Simulation summary

* VS3 [C2/m]: r²SCAN crystallographic density Dx 3.08 g/cm^3, atomisation energy per atom 4.03 eV/atom, DOS at EF 0.44 per eV per atom
* Sc2ZrNi2 [R-3]: r²SCAN crystallographic density Dx 5.49 g/cm^3, atomisation energy per atom 4.94 eV/atom, DOS at EF 1.18 per eV per atom
* tantalum(IV) carbide (TaC) [P63/mmc]: r²SCAN crystallographic density Dx 14.26 g/cm^3, atomisation energy per atom 8.45 eV/atom, DOS at EF 0.24 per eV per atom [measured: TaC (NaCl type, Fm-3m): cohesive energy 8.46 eV per atom; TaC (face-centred cubic, Fm-3m): density 14.3 g/cm³]
* Li5Pd8Bi3 [Pm-3m]: r2SCAN+rVV10 crystallographic density Dx 9.95 g/cm^3, atomisation energy per atom 3.61 eV/atom, DOS at EF 0.44 per eV per atom
* PbHgF6 [R-3]: r2SCAN+rVV10 crystallographic density Dx 7.09 g/cm^3, atomisation energy per atom 3.07 eV/atom
* CaLa2P2 [I4/mmm]: r²SCAN crystallographic density Dx 4.00 g/cm^3, signed distance to the hull of all other phases (positive above) 39 meV/atom, atomisation energy per atom 4.76 eV/atom, DOS at EF 0.54 per eV per atom
* Li2CoO2F [P-3m1]: r2SCAN+U crystallographic density Dx 4.31 g/cm^3, signed distance to the hull of all other phases (positive above) 1 meV/atom
* KLi2Bi [Fm-3m]: r2SCAN+rVV10 crystallographic density Dx 4.48 g/cm^3, signed distance to the hull of all other phases (positive above) 46 meV/atom, atomisation energy per atom 2.23 eV/atom
* La2Mn2Ti2O11 [Cm]: r²SCAN crystallographic density Dx 5.60 g/cm^3, signed distance to the hull of all other phases (positive above) 47 meV/atom, atomisation energy per atom 6.25 eV/atom
* BaLa7Bi8 [Fm-3m]: r2SCAN+rVV10 crystallographic density Dx 7.75 g/cm^3, signed distance to the hull of all other phases (positive above) 38 meV/atom, atomisation energy per atom 4.51 eV/atom, DOS at EF 0.30 per eV per atom
* RbPbVO4 [P63]: r²SCAN crystallographic density Dx 5.06 g/cm^3, atomisation energy per atom 4.98 eV/atom
* CrTeO3F3 [R3]: r2SCAN+U crystallographic density Dx 4.91 g/cm^3
* Ca2YN2 [P63/mmc]: r²SCAN crystallographic density Dx 3.25 g/cm^3, atomisation energy per atom 4.88 eV/atom, DOS at EF 0.144 per eV per atom
* Y2Pt3Si5 [Ibam]: r²SCAN crystallographic density Dx 8.84 g/cm^3, signed distance to the hull of all other phases (positive above) -18 meV/atom, atomisation energy per atom 5.89 eV/atom, DOS at EF 0.23 per eV per atom
* cubic niobium-three-tin: GGA-PBEsol crystallographic density Dx 9.094 g/cm^3, mean nearest-neighbour distance 2.705 Å, a 5.255 Å, mean bond length between the Sn site and its 12 nearest neighbours 2.938 Å [measured: density 8.95 g/cm³ (Cr3Si type), a = 5.29 Å (A15, annealed at 1200 C)]
* PbPtSeTe [R3m]: GGA-PBEsol crystallographic density Dx 10.13 g/cm^3, mean nearest-neighbour distance 2.759 Å, a 3.796 Å, lattice constant c 23.98 Å, mean bond length between the Pt site and its 6 nearest neighbours 2.608 Å
* La3As2Te [P-3m1]: r²SCAN crystallographic density Dx 6.16 g/cm^3, signed distance to the hull of all other phases (positive above) -7 meV/atom, atomisation energy per atom 5.20 eV/atom, DOS at EF 0.29 per eV per atom
* YIr [Fm-3m]: r²SCAN crystallographic density Dx 10.34 g/cm^3, atomisation energy per atom 6.06 eV/atom, DOS at EF 0.07 per eV per atom
* La2Co2I [P63/mmc]: r2SCAN+rVV10 crystallographic density Dx 6.68 g/cm^3, signed distance to the hull of all other phases (positive above) -56 meV/atom, atomisation energy per atom 4.58 eV/atom, DOS at EF 0.61 per eV per atom
* Rb2HgS2 [Ibam]: r²SCAN crystallographic density Dx 4.46 g/cm^3, atomisation energy per atom 2.53 eV/atom
* GeIBr [Pmmn]: r2SCAN+D4 crystallographic density Dx 4.69 g/cm^3
* TiWRe2 [Fm-3m]: r²SCAN crystallographic density Dx 16.58 g/cm^3, atomisation energy per atom 7.33 eV/atom, DOS at EF 0.272 per eV per atom
* orthorhombic potassium tetrathioantimonate: r²SCAN crystallographic density Dx 2.59 g/cm^3, signed distance to the hull of all other phases (positive above) -42 meV/atom, atomisation energy per atom 3.19 eV/atom
* iodine(III) oxide (I2O3) [Cmcm]: r2SCAN+rVV10 crystallographic density Dx 5.19 g/cm^3, signed distance to the hull of all other phases (positive above) 255 meV/atom, atomisation energy per atom 2.28 eV/atom
* YOsIr [Imma]: r²SCAN crystallographic density Dx 14.57 g/cm^3, atomisation energy per atom 7.04 eV/atom, DOS at EF 0.85 per eV per atom
* Ni3Sn-type lanthanum trialuminide [P63/mmc]: GGA-PBEsol crystallographic density Dx 4.210 g/cm^3, mean nearest-neighbour distance 2.868 Å, a 6.599 Å, lattice constant c 4.599 Å, mean bond length between the La site and its 12 nearest neighbours 3.254 Å [measured: density 4.12 g/cm³ (X-ray density), a = 6.667, c = 4.616 Å (Ni3Sn type, X-ray powder diffraction)]
* GdPt2Ga2 [P4/nmm]: r²SCAN crystallographic density Dx 12.37 g/cm^3, atomisation energy per atom 5.24 eV/atom, DOS at EF 0.52 per eV per atom
* FeRh3 [I4/mmm]: r²SCAN crystallographic density Dx 11.21 g/cm^3, signed distance to the hull of all other phases (positive above) 22 meV/atom, DOS at EF 0.85 per eV per atom
* bismuth indate (BiInO3) [R3c]: r2SCAN+U crystallographic density Dx 8.52 g/cm^3, signed distance to the hull of all other phases (positive above) 31 meV/atom
* NaNi2Si2 [I4/mmm]: r²SCAN crystallographic density Dx 4.50 g/cm^3, signed distance to the hull of all other phases (positive above) 80 meV/atom, atomisation energy per atom 4.24 eV/atom, DOS at EF 0.50 per eV per atom
* TaWO5(ClO2) [P-1]: r2SCAN+rVV10 crystallographic density Dx 6.12 g/cm^3, signed distance to the hull of all other phases (positive above) 111 meV/atom, atomisation energy per atom 5.75 eV/atom
* CuBeS2 [I-42d]: r2SCAN+rVV10 crystallographic density Dx 3.61 g/cm^3, signed distance to the hull of all other phases (positive above) 85 meV/atom, atomisation energy per atom 4.22 eV/atom, DOS at EF 0.63 per eV per atom